Calculated properties

vanadium(IV) selenide (VSe2) [Cmcm] by PBEsol+DMFT => electronic specific-heat coefficient γ 17.127 mJ/(mol K²)
SrRuF6 [#2] by r2SCAN => heat capacity at constant volume (50 K) 40.8 J/(mol K), heat capacity at constant volume (100 K) 90.4 J/(mol K), heat capacity at constant volume (200 K) 142.4 J/(mol K), heat capacity at constant volume (298 K) 166.4 J/(mol K), heat capacity at constant volume (600 K) 189.6 J/(mol K), heat capacity at constant volume (1000 K) 196.0 J/(mol K)
Ni4Be3Si [R-3m] by r2SCAN => E_above_hull 8 meV atom⁻¹, cohesive energy per atom 4.82 eV atom⁻¹, total DOS at the Fermi energy 0.52 per eV per atom, unrenormalized Sommerfeld coefficient γ$_0$ 9.84 mJ/(mol K²), ρ 6.49 g/cm3
Fe$_4$ReV [F$\bar{4}$3m], +1% biaxial strain in the (001) plane by PBEsol+DMFT => electronic specific-heat coefficient γ 56.922 mJ/(mol K²)
frankdicksonite (barium difluoride) (BaF2), started as fluorite by r2SCAN => lowest zone-centre optic mode frequency (negative when imaginary) 187.1 cm-1, orientation-averaged linear thermal expansion coefficient α$_L$(300 K) 16.86 10⁻⁶/K, macroscopic Grüneisen parameter at 300 K 1.608, C$_p$ at 300 K 71.31 J/(mol K), entropy (298.15 K) 94.77 J/(mol K); vs measured: Grüneisen parameter 1.57 (CaF2 structure, thermodynamic), heat capacity 70.5 J/(mol K), standard entropy 96.4 J/(mol K) (298 K)
NaKCsSb [P$\bar{3}$m1] by r²SCAN+rVV10 => entropy of lattice vibrations at 50 K 41.6 J/(mol K), entropy of lattice vibrations at 100 K 93.2 J/(mol K), entropy of lattice vibrations at 200 K 156.8 J/(mol K), entropy of lattice vibrations at 298 K 195.6 J/(mol K), entropy of lattice vibrations at 600 K 264.8 J/(mol K), entropy of lattice vibrations at 1000 K 315.6 J/(mol K)
CuIr$_3$La$_6$ [P2$_1$/m] by r2SCAN => E_above_hull 28 meV atom⁻¹, cohesive energy per atom 5.49 eV atom⁻¹, total DOS at the Fermi energy 0.62 per eV per atom, unrenormalized Sommerfeld coefficient γ$_0$ 14.5 mJ/(mol K²), ρ 8.24 g/cm3, formation energy with SOC -0.576 eV atom⁻¹
UCoSbH2 [P63/mmc] by r2SCAN => E_above_hull 5 meV atom⁻¹, cohesive energy per atom 3.88 eV atom⁻¹, total DOS at the Fermi energy 0.41 per eV per atom, unrenormalized Sommerfeld coefficient γ$_0$ 4.85 mJ/(mol K²), ρ 10.41 g/cm3, formation energy with SOC -0.388 eV atom⁻¹